First-principles data

Within r²SCAN, Hf2Rh3Pd3 [Pmmm] is found to have a magnetic moment of 0.13 μB per atom.
Within EAM (force field), Al1 Cu1 Ni1 [P3m1] is found to have a shear modulus (Hill average) of 29.44 GPa, a Young's modulus (Hill average) of 77.87 GPa, an elastic constant C11 of 109.6 GPa, an elastic constant C12 of 48.88 GPa, an elastic constant C13 of 47.17 GPa and an elastic constant C33 of 160.1 GPa.
Within r²SCAN, Ag1 Cu1 Y4 [P4/mmm] is found to have a largest spin moment within a sphere of 0.23 μB.
Mg2ZnP2 [P3m1] (at 300 K) was studied in r²SCAN, where its cubic forces at classical thermal displacements percent of harmonic equals 21, its four phonon percent of heat carrying phonons scattering equals 11 and its tunnelling percent of conductivity equals 12.
Within r2SCAN with HSE06 band edges, a substitutional cobalt impurity at the germanium site in zinc blende Ge₀.₅Si₀.₅ [F4̄3m] is found to have a zero phonon line (electron capture at charge 0) of 0.65 eV, a relaxation energy (electron capture at charge 0) of 0.29 eV, a mean phonon energy (electron capture at charge 0) of 27 meV, a lower bound on the Huang Rhys factor (electron capture at charge 0) of 10.8, a classical barrier to nonradiative capture (electron capture at charge 0) of 0.11 eV and an emission peak if radiative (electron capture at charge 0) of 0.36 eV.
Within r²SCAN, Lu1 O12 Y7 [I2₁2₁2₁] is found to have an electron Frohlich coupling of 1.90, an electron polaron binding of 142 meV, an electron polaron mass of 0.78 m_e and a mean longitudinal polar phonon of 73 meV.
Within r²SCAN, Fe2Pd8Au [C2/m] is found to have an electrons per atom (filled shells, Fe 3d) of 6.3, a band centre from the Fermi level (filled shells, Fe 3d) of -4.03 eV, an electrons per atom (filled shells, Pd 4d) of 9.3, a band centre from the Fermi level (filled shells, Pd 4d) of -2.76 eV, an electrons per atom (filled shells, Au 5d) of 9.7 and a band centre from the Fermi level (filled shells, Au 5d) of -4.21 eV.
As2 Ba1 Cr1 O8 [C2/m] was studied in r2SCAN+U, where its largest spin moment within a sphere equals 1.73 μB.
K4 Np3 Te8 V1 [R3̄m] was studied in r2SCAN+rVV10, where its electrons per atom (filled shells, K 3p) equals 6.0, its band centre from the Fermi level (filled shells, K 3p) equals -14.21 eV, its electrons per atom (filled shells, Np 6d) equals 2.1, its electrons per atom (filled shells, Np 5f) equals 4.1, its band centre from the Fermi level (filled shells, Np 5f) equals -0.87 eV and its electrons per atom (filled shells, V 3d) equals 3.7.
Within r²SCAN, Ca5Au4 [P21/c] is found to have a reflectance (450 nm) of 62 %, a reflectance (550 nm) of 73 %, a reflectance (633 nm) of 71 % and a reflectance (650 nm) of 71 %.
F12 Mg1 Sb2 Ti1 [P3] was studied in r2SCAN+rVV10, where its shear modulus equals 12 GPa and its Young's modulus equals 32 GPa.
Within r²SCAN, Cu2PdTe4 [Imma] is found to have a states at the Fermi level of 0.58 per eV per atom.